formula; space group; system; functional; remark; result
orthorhombic Cu2GeSe3; Imm2; -1% biaxial strain in the (010) plane; r2SCAN meta-GGA; -; "distance from selenium to the furthest atom in its first coordination sphere 2.492 angstrom; εzz (z normal to the (010) plane) 0.755 %"
ordered ZnSiAs1.5P0.5; C2; point defect V(Si); r2SCAN with HSE06 band edges; -; "E(+2/+1) - E_VBM 0.24 eV; E_CBM - E(+2/+1) 1.55 eV; E(+1/0) - E_VBM 0.48 eV; E_CBM - E(+1/0) 1.31 eV; E(0/−2) - E_VBM 1.25 eV; E_CBM - E(0/−2) 0.54 eV"
Cd5OS4; I-4m2; point defect S(Cd), site 4e at 0 0 0.22, in the growth that favours it most; r2SCAN with HSE06 band edges; further charges may be stable; energy of defect formation with the Fermi level at the gap centre 3.00 eV
Rh4ZnGa3 intermetallic; Pmmm; -; r2SCAN meta-GGA; -; "avg. Bader charge (Rh) -0.63 e; avg. Bader charge (Zn) 0.51 e; avg. Bader charge (Ga) 0.67 e"
lithium lead hafnium sulfide (Li2Pb3HfS6); C2/m; -; HSE06 hybrid DFT; -; computed energy band gap 1.90 eV
Zn2SiSe4; I-42m; -; r2SCAN meta-GGA; -; "C11 66.4 GPa; C12 22.2 GPa; C13 37.3 GPa; C33 63.9 GPa; C44 38.3 GPa; C66 27.1 GPa"
Pt3Zn5Sn2 intermetallic; R-3m; -; r2SCAN meta-GGA; -; net spin moment 0.00 μB/atom
titanium vanadium molybdenum carbide (Ti6VMoC4); R3m; -; DFT (PBEsol); -; "density of states within about 0.4 eV of the Fermi energy 0.748 states/eV per atom; Voigt–Reuss–Hill shear modulus 52.02 GPa; aggregate Young's modulus Y (VRH) 141.5 GPa; elastic stiffness constant C11 299.6 GPa; elastic stiffness constant C12 130.2 GPa; elastic stiffness constant C13 89.55 GPa"